We ran DFT (r2SCAN) on TbZnSn (P63/mmc) and found that its 400–700 nm absorption cross section per volume of a sphere in water in the small-particle limit is 12 μm²/μm³ and its 700–1350 nm absorption cross section per volume of a sphere in water in the small-particle limit is 2.9 μm²/μm³.
When a nanosheet of Cu2SnCl6 is calculated with DFT (r2SCAN), the lattice constant a is 6.411 Å and the geometric thickness (center to center of the outermost atoms) is 2.870 Å.
When LaAlSe2 (Pm) (evaluated at temperature T = 300 K) is calculated with DFT (r2SCAN), the κ_L,a is 5.0 W/(m K), the κ_L along b is 6.9 W/(m K) and the κ_ph ∥ c is 5.7 W/(m K).
We ran r²SCAN with spin–orbit coupling on electrons in ZnSnO2 (C2/m) and found that its S at carrier concentration 1e+18 cm⁻³ and T = 600 K is -571 uV/K, its S at carrier concentration 1e+19 cm⁻³ and T = 600 K is -374 uV/K, its S at carrier concentration 1e+20 cm⁻³ and T = 600 K is -187 uV/K and its S at carrier concentration 1e+21 cm⁻³ and T = 600 K is -50 uV/K.
When K3Cu2PdBr9 (P-3m1) is calculated with r²SCAN+rVV10, the minimum copper–bromine bond distance d_min is 2.53 Å, the minimum palladium–bromine bond distance d_min is 2.56 Å and the minimum potassium–bromine bond distance d_min is 3.55 Å.
When Cs2MgBr2Cl2 (I4/mmm) is calculated with DFT (r2SCAN), the formation energy is -2.1 eV per atom.
We ran r²SCAN+rVV10 on PtAsS4 (C2/m) and found that its Pt 5d partial density of states at the Fermi level per eV per Pt atom is 0.29, its As 4s partial density of states at the Fermi level per eV per As atom is 0.56, its As 4p partial density of states at the Fermi level per eV per As atom is 0.038 and its S 3p partial density of states at the Fermi level per eV per S atom is 0.56.
We ran r²SCAN+rVV10 on Rb5P2Br2 (Cmce) and found that its E_hull is 16 meV/atom, its cohesive energy of the solid is 2.71 eV per atom and its theoretical density is 3.36 g/cm3.